[r2SCAN, harmonic] Nd2Te3O12 [P-3m1]: high-to-low edge ratio of the lowest-lying vibrational band gap at the r2SCAN level (1 if no gap opens) = 1.2, E_ZPE (r2SCAN) = 70.8 meV/atom, vibrational entropy S_vib at 298 K (r2SCAN) = 326 J/(mol K)
[r2SCAN, harmonic] MgBeSi2N4 [Pmn21]: high-to-low edge ratio of the lowest-lying vibrational band gap at the r2SCAN level (1 if no gap opens) = 1, E_ZPE (r2SCAN) = 107.3 meV/atom, vibrational entropy S_vib at 298 K (r2SCAN) = 71.2 J/(mol K)
[r2SCAN, harmonic] Zn2GeSiP4 [I-4]: high-to-low edge ratio of the lowest-lying vibrational band gap at the r2SCAN level (1 if no gap opens) = 1.05, E_ZPE (r2SCAN) = 49.6 meV/atom, vibrational entropy S_vib at 298 K (r2SCAN) = 196.0 J/(mol K)
[r2SCAN, harmonic] SnGe2O6 [C2/c]: high-to-low edge ratio of the lowest-lying vibrational band gap at the r2SCAN level (1 if no gap opens) = 1.02, E_ZPE (r2SCAN) = 76.4 meV/atom, vibrational entropy S_vib at 298 K (r2SCAN) = 168.3 J/(mol K)
[r2SCAN, harmonic] monocalcium aluminate (CaAl2O4) [P63]: high-to-low edge ratio of the lowest-lying vibrational band gap at the r2SCAN level (1 if no gap opens) = 1.05, E_ZPE (r2SCAN) = 81.9 meV/atom, vibrational entropy S_vib at 298 K (r2SCAN) = 114.1 J/(mol K) [experiment: CaAl2O4 (P21/c): standard entropy = 114.2 J/(mol K) (298.15 K)]
[r2SCAN, harmonic] gallium vanadate (GaVO4) [Cmcm], element: Ga: high-to-low edge ratio of the lowest-lying vibrational band gap at the r2SCAN level (1 if no gap opens) = 1.19, E_ZPE (r2SCAN) = 77.7 meV/atom, vibrational entropy S_vib at 298 K (r2SCAN) = 100.2 J/(mol K), centroid of the Ga-projected phonon DOS calculated with r2SCAN = 217 cm^-1, ⟨F⟩_Ga (r²SCAN) = 239 N/m, RMS displacement of Ga along one axis at 0 K (r2SCAN) = 0.0374 Å
[r2SCAN+rVV10, harmonic] TmScRh2Te2 [P-4m2], element: Te: high-to-low edge ratio of the lowest-lying vibrational band gap at the r2SCAN level (1 if no gap opens) = 1.1, E_ZPE (r2SCAN) = 27.6 meV/atom, vibrational entropy S_vib at 298 K (r2SCAN) = 213.0 J/(mol K), centroid of the Te-projected phonon DOS calculated with r2SCAN = 139 cm^-1, ⟨F⟩_Te (r²SCAN) = 157 N/m, RMS displacement of Te along one axis at 0 K (r2SCAN) = 0.0327 Å
[r2SCAN, harmonic] Cs2MgTiMo4O16 [P-1]: high-to-low edge ratio of the lowest-lying vibrational band gap at the r2SCAN level (1 if no gap opens) = 1.51, E_ZPE (r2SCAN) = 67.4 meV/atom, vibrational entropy S_vib at 298 K (r2SCAN) = 600 J/(mol K)
[r2SCAN+rVV10, harmonic] Ac2TeSe [R-3m]: high-to-low edge ratio of the lowest-lying vibrational band gap at the r2SCAN level (1 if no gap opens) = 1.28, E_ZPE (r2SCAN) = 18.6 meV/atom, vibrational entropy S_vib at 298 K (r2SCAN) = 184.8 J/(mol K)
[r2SCAN, harmonic] LuNi [I41/amd]: high-to-low edge ratio of the lowest-lying vibrational band gap at the r2SCAN level (1 if no gap opens) = 1.13, E_ZPE (r2SCAN) = 22.3 meV/atom, vibrational entropy S_vib at 298 K (r2SCAN) = 82.2 J/(mol K)
[r2SCAN+rVV10, harmonic] Bi [I-43d]: high-to-low edge ratio of the lowest-lying vibrational band gap at the r2SCAN level (1 if no gap opens) = 1, E_ZPE (r2SCAN) = 9.1 meV/atom, vibrational entropy S_vib at 298 K (r2SCAN) = 63.2 J/(mol K) [experiment: Bi (R-3m): standard entropy = 56.74 J/(mol K) (298.15 K)]
[r2SCAN+D4, harmonic] germanium disulfide (GeS2) [P42/nmc]: high-to-low edge ratio of the lowest-lying vibrational band gap at the r2SCAN level (1 if no gap opens) = 1.35, E_ZPE (r2SCAN) = 44.9 meV/atom, vibrational entropy S_vib at 298 K (r2SCAN) = 81.9 J/(mol K) [experiment: GeS2 (phase not stated): standard entropy = 87 J/(mol K) (298 K)]